Hg₂UF₆ (space group P3̄1m) by r2SCAN+rVV10 => electron occupation of the 2p subshell per fluorine atom 5.4, E<sub>F</sub>-referenced center of mass of the occupied F 2p partial DOS -4.42 eV
AcFeN<sub>2</sub> (space group P3<sub>1</sub>21, no. 152) by r2SCAN => electron occupation of the 2p subshell per nitrogen atom 4.1, N 2p-band center vs. VBM (occupied states) -2.90 eV
LaZnGa4 (space group Cmcm) by r2SCAN => electron occupation of the 4s subshell per gallium atom 1.2, E<sub>F</sub>-referenced center of mass of the occupied Ga 4s partial DOS -6.04 eV, electron occupation of the 4p subshell per gallium atom 2.0, E<sub>F</sub>-referenced center of mass of the occupied Ga 4p partial DOS -3.44 eV
Ni<sub>2</sub>Pt (space group Pnma, no. 62) by r2SCAN => electron occupation of the 3d subshell per nickel atom 8.7, E<sub>F</sub>-referenced center of mass of the occupied Ni 3d partial DOS -2.22 eV, electron occupation of the 5d subshell per platinum atom 9.0, E<sub>F</sub>-referenced center of mass of the occupied Pt 5d partial DOS -3.93 eV
C<sub>17</sub>H<sub>19</sub>NO<sub>2</sub>S (space group Cc, no. 9) by r2SCAN+rVV10 => electron occupation of the 2p subshell per nitrogen atom 3.7, N 2p-band center vs. VBM (occupied states) -6.69 eV, electron occupation of the 3p subshell per sulfur atom 3.8, S 3p-band center vs. VBM (occupied states) -3.27 eV
CaY<sub>3</sub>Zr<sub>2</sub>N<sub>6</sub> (space group C2/m, no. 12) by r2SCAN => electron occupation of the 4d subshell per yttrium atom 1.5, E<sub>F</sub>-referenced center of mass of the occupied Y 4d partial DOS -3.61 eV, electron occupation of the 4d subshell per zirconium atom 2.2, E<sub>F</sub>-referenced center of mass of the occupied Zr 4d partial DOS -4.01 eV, electron occupation of the 2p subshell per nitrogen atom 4.2, E<sub>F</sub>-referenced center of mass of the occupied N 2p partial DOS -3.60 eV
C<sub>15</sub>H<sub>15</sub>NO<sub>5</sub> (space group P-1, no. 2) by r2SCAN+rVV10 => electron occupation of the 2p subshell per carbon atom 2.6, C 2p-band center vs. VBM (occupied states) -5.22 eV, electron occupation of the 1s subshell per hydrogen atom 0.7, H 1s-band center vs. VBM (occupied states) -5.40 eV, electron occupation of the 2p subshell per oxygen atom 4.4, O 2p-band center vs. VBM (occupied states) -3.87 eV
Sc<sub>7</sub>BiP<sub>5</sub> (space group Cmcm, no. 63) by r2SCAN => electron occupation of the 3p subshell per phosphorus atom 4.1, E<sub>F</sub>-referenced center of mass of the occupied P 3p partial DOS -3.16 eV
Rb<sub>2</sub>LiCrBr<sub>6</sub> (space group P-3m1, no. 164) by r2SCAN+U+rVV10 => electron occupation of the 4p subshell per rubidium atom 6.0, Rb 4p-band center vs. VBM (occupied states) -9.49 eV, electron occupation of the 3d subshell per chromium atom 4.6, Cr 3d-band center vs. VBM (occupied states) -2.16 eV, electron occupation of the 4p subshell per bromine atom 5.6, Br 4p-band center vs. VBM (occupied states) -1.60 eV
CsK2AgCl4 (space group Cmcm) by r2SCAN+rVV10 => electron occupation of the 3p subshell per chlorine atom 5.7, Cl 3p-band center vs. VBM (occupied states) -1.53 eV
Ce<sub>2</sub>ThSi<sub>6</sub> (space group P6/mmm, no. 191) by r2SCAN => electron occupation of the 5f subshell per thorium atom 0.6, E<sub>F</sub>-referenced center of mass of the occupied Th 5f partial DOS -1.39 eV, electron occupation of the 3p subshell per silicon atom 2.7, E<sub>F</sub>-referenced center of mass of the occupied Si 3p partial DOS -3.95 eV
C<sub>16</sub>H<sub>8</sub>N<sub>2</sub> (space group P-1, no. 2) by r2SCAN+rVV10 => electron occupation of the 2p subshell per carbon atom 2.7, C 2p-band center vs. VBM (occupied states) -5.15 eV, electron occupation of the 1s subshell per hydrogen atom 0.7, H 1s-band center vs. VBM (occupied states) -5.98 eV, electron occupation of the 2p subshell per nitrogen atom 3.5, N 2p-band center vs. VBM (occupied states) -3.77 eV
Sr<sub>2</sub>Pd<sub>3</sub>Ga<sub>4</sub>Al (space group P-4m2, no. 115) by r2SCAN => electron occupation of the 4d subshell per palladium atom 9.3, E<sub>F</sub>-referenced center of mass of the occupied Pd 4d partial DOS -3.34 eV, electron occupation of the 4s subshell per gallium atom 1.3, E<sub>F</sub>-referenced center of mass of the occupied Ga 4s partial DOS -6.38 eV, electron occupation of the 4p subshell per gallium atom 2.3, E<sub>F</sub>-referenced center of mass of the occupied Ga 4p partial DOS -2.66 eV
C<sub>16</sub>H<sub>14</sub>N<sub>2</sub>O<sub>4</sub> (space group P-1, no. 2) by r2SCAN+rVV10 => electron occupation of the 2p subshell per nitrogen atom 3.6, N 2p-band center vs. VBM (occupied states) -3.93 eV
LaAuGa<sub>4</sub> (space group P2<sub>1</sub>/m, no. 11) by r2SCAN => electron occupation of the 5d subshell per lanthanum atom 2.3, E<sub>F</sub>-referenced center of mass of the occupied La 5d partial DOS -2.88 eV, electron occupation of the 4f subshell per lanthanum atom 0.2, E<sub>F</sub>-referenced center of mass of the occupied La 4f partial DOS -1.52 eV, electron occupation of the 5d subshell per gold atom 9.4, E<sub>F</sub>-referenced center of mass of the occupied Au 5d partial DOS -5.87 eV
SmRu<sub>2</sub>Ge<sub>2</sub> (space group I4/mmm, no. 139) by r2SCAN => electron occupation of the 4p subshell per germanium atom 2.8, E<sub>F</sub>-referenced center of mass of the occupied Ge 4p partial DOS -3.45 eV
SrBiMnSbO<sub>6</sub> (space group Pc, no. 7) by r2SCAN+U => electron occupation of the 5s subshell per antimony atom 0.7, Sb 5s-band center vs. VBM (occupied states) -8.66 eV, electron occupation of the 5p subshell per antimony atom 1.1, Sb 5p-band center vs. VBM (occupied states) -5.51 eV, electron occupation of the 2p subshell per oxygen atom 5.1, O 2p-band center vs. VBM (occupied states) -3.20 eV
C<sub>4</sub>H<sub>7</sub>NO<sub>5</sub> (space group P2<sub>1</sub>2<sub>1</sub>2<sub>1</sub>, no. 19) by r2SCAN+rVV10 => electron occupation of the 2p subshell per carbon atom 2.2, C 2p-band center vs. VBM (occupied states) -5.84 eV, electron occupation of the 1s subshell per hydrogen atom 0.5, H 1s-band center vs. VBM (occupied states) -6.68 eV, electron occupation of the 2p subshell per oxygen atom 4.7, O 2p-band center vs. VBM (occupied states) -3.61 eV
Ca<sub>4</sub>CrN<sub>4</sub> (space group Pnma, no. 62) by r2SCAN => electron occupation of the 3d subshell per chromium atom 4.5, Cr 3d-band center vs. VBM (occupied states) -2.90 eV, electron occupation of the 2p subshell per nitrogen atom 4.5, N 2p-band center vs. VBM (occupied states) -2.25 eV
SrNb3Se6 (space group P63/mcm) by r2SCAN+rVV10 => electron occupation of the 4d subshell per niobium atom 4.2, E<sub>F</sub>-referenced center of mass of the occupied Nb 4d partial DOS -2.56 eV, electron occupation of the 4p subshell per selenium atom 4.5, E<sub>F</sub>-referenced center of mass of the occupied Se 4p partial DOS -3.29 eV
Ni<sub>2</sub>Fe<sub>3</sub>W(PO<sub>4</sub>)<sub>6</sub> (space group R3, no. 146) by r2SCAN+U => electron occupation of the 3p subshell per phosphorus atom 1.0, P 3p-band center vs. VBM (occupied states) -6.17 eV, electron occupation of the 2p subshell per oxygen atom 5.1, O 2p-band center vs. VBM (occupied states) -3.99 eV
Ba<sub>2</sub>Zn<sub>3</sub>AlSn<sub>4</sub> (space group P-4m2, no. 115) by r2SCAN => electron occupation of the 5s subshell per tin atom 1.6, E<sub>F</sub>-referenced center of mass of the occupied Sn 5s partial DOS -7.53 eV, electron occupation of the 5p subshell per tin atom 3.6, E<sub>F</sub>-referenced center of mass of the occupied Sn 5p partial DOS -2.76 eV
BaIrZnAl<sub>2</sub> (space group P4/mmm, no. 123) by r2SCAN => electron occupation of the 3p subshell per aluminum atom 2.4, E<sub>F</sub>-referenced center of mass of the occupied Al 3p partial DOS -3.11 eV
K<sub>2</sub>TlLaBr<sub>6</sub> (space group R3, no. 146) by r2SCAN+rVV10 => electron occupation of the 4f subshell per lanthanum atom 0.2, La 4f-band center vs. VBM (occupied states) -1.10 eV, electron occupation of the 4p subshell per bromine atom 5.5, Br 4p-band center vs. VBM (occupied states) -1.40 eV